Li2Tl2GeTe4 (Fmm2) by r²SCAN+rVV10 -> cell volume V (36 atoms) 1045 Å³
ε-indium monoselenide by LDA -> cell volume V 221.4 Å³, number of formula units Z 4, volume per atom 27.67 Å³
tetragonal Al1 Lu1 O1 Y2 (No. 123) by MACE-MPA-0 (machine-learned potential) -> cell volume V 105.4 Å³, number of formula units Z 1
AcThTaO6 (Cmc21) by r²SCAN -> cell volume V (Z = 4) 523.4 Å³
orthorhombic Ta1 V1 (No. 65) by GGA-PBEsol -> cell volume V 62.29 Å³, number of formula units Z 2, volume per atom 15.57 Å³
zircon-type samarium arsenate by r²SCAN -> cell volume V (Z = 4) 332.6 Å³, volume per atom 13.86 Å³
tetragonal Ga2 O2 Se1 (No. 139) by MACE-MPA-0 (machine-learned potential) -> cell volume V 138.9 Å³, number of formula units Z 2
AuLuCl4 (C2/m) by PBE+D3(BJ) -> cell volume V (Z = 2) 325.2 Å³, volume per atom 27.10 Å³
trigonal Al4 B1 In1 N6 (No. 156) by LDA -> cell volume V 122.8 Å³, number of formula units Z 1
monoclinic Li2 Na2 O4 Pt1 (No. 8) by MACE-MPA-0 (machine-learned potential) -> cell volume V (Z = 2) 228.9 Å³
Cs6US6 (R-3) by r²SCAN+rVV10 -> cell volume V (hexagonal axes) 1331 Å³, number of formula units Z 3, volume per atom 34.13 Å³
monoclinic Ag5 Au1 O4 (No. 12) by r²SCAN -> cell volume V (20 atoms) 330.7 Å³, volume per atom 16.54 Å³